Calculated properties

Y2Zn2Tl in P4/mbm, no. 127 / PET-OMAD-S (machine-learned potential) / shear modulus (Hill average) 35.87 GPa / Young's modulus (Hill average) 90.52 GPa / elastic constant C11 108.9 GPa / elastic constant C12 37.40 GPa / elastic constant C13 47.64 GPa / elastic constant C33 87.65 GPa
C7H6As2 in P2_1, no. 4 / rVV10 / shear modulus (Hill average) 4.53 GPa / Young's modulus (Hill average) 12.05 GPa / Poisson's ratio (Hill average) 0.331
Ge4Si7C in Pm, no. 6 / PET-OMAD-S (machine-learned potential) / shear modulus (Hill average) 50.36 GPa / Young's modulus (Hill average) 127.2 GPa / Poisson's ratio (Hill average) 0.263 / Vickers hardness (empirical estimate) 7.604 GPa / longitudinal speed of sound in a polycrystal 6.541 km/s / transverse speed of sound in a polycrystal 3.708 km/s
ordered K0.5Rb0.5CdF3 in Fm-3m, no. 225 / DFT-PBEsol / shear modulus (Hill average) 23.37 GPa / Young's modulus (Hill average) 62.40 GPa / highest zone-centre vibration of the computed cell 505.7 cm⁻¹ / Poisson's ratio (Hill average) 0.335 / longitudinal speed of sound in a polycrystal 4.583 km/s / transverse speed of sound in a polycrystal 2.282 km/s
Cu2ZnSnO4 in C2/m / PET-MAD-S 1.6 (machine-learned potential) / shear modulus (Hill average) 43.66 GPa / Young's modulus (Hill average) 118.2 GPa / Poisson's ratio (Hill average) 0.353 / longitudinal speed of sound in a polycrystal 5.546 km/s / transverse speed of sound in a polycrystal 2.643 km/s / elastic Debye temperature 381.8 K
La5Cu4Al in P4/mmm, no. 123 / DFT-PBEsol / shear modulus (Hill average) 21.00 GPa / Young's modulus (Hill average) 56.25 GPa / elastic constant C11 80.49 GPa / elastic constant C12 46.15 GPa / elastic constant C13 49.19 GPa / elastic constant C33 74.23 GPa
Li2Ti3NbO8 in P4_332, no. 212 / PET-OMat-S (machine-learned potential) / shear modulus (Hill average) 41.06 GPa / Young's modulus (Hill average) 110.0 GPa / elastic constant C11 150.8 GPa / elastic constant C12 96.38 GPa / elastic constant C44 54.13 GPa / Poisson's ratio (Hill average) 0.340
Sc4Pt2CuZn in R-3m, no. 166 / MACE-MPA-0 (machine-learned potential) / shear modulus (Hill average) 42.12 GPa / Young's modulus (Hill average) 110.6 GPa / elastic constant C11 160.0 GPa / elastic constant C12 71.87 GPa / elastic constant C13 64.88 GPa / elastic constant C33 164.3 GPa
TaFe2B4 in Immm, no. 71 / PET-OMat-S (machine-learned potential) / shear modulus (Hill average) 180.0 GPa / Young's modulus (Hill average) 439.3 GPa / Poisson's ratio (Hill average) 0.220 / longitudinal speed of sound in a polycrystal 7.353 km/s / transverse speed of sound in a polycrystal 4.404 km/s / elastic Debye temperature 708.5 K
AgCuAl2Se2Te2 in C2 / PET-OMat-S+D3(BJ) (machine-learned potential) / shear modulus (Hill average) 19.13 GPa / Young's modulus (Hill average) 51.64 GPa / highest zone-centre vibration of the computed cell 343.1 cm⁻¹ / Poisson's ratio (Hill average) 0.350 / longitudinal speed of sound in a polycrystal 3.991 km/s / transverse speed of sound in a polycrystal 1.917 km/s
LaGa6Zn in P4/mmm, no. 123 / PET-MAD-S 1.6 (machine-learned potential) / shear modulus (Hill average) 27.00 GPa / Young's modulus (Hill average) 72.32 GPa / elastic constant C11 93.10 GPa / elastic constant C12 71.61 GPa / elastic constant C13 53.50 GPa / elastic constant C33 133.8 GPa
LaAuPdGe2 in I-4m2, no. 119 / MACE-MPA-0 (machine-learned potential) / shear modulus (Hill average) 31.93 GPa / Young's modulus (Hill average) 85.67 GPa / elastic constant C11 134.5 GPa / elastic constant C12 48.35 GPa / elastic constant C13 81.00 GPa / elastic constant C33 128.0 GPa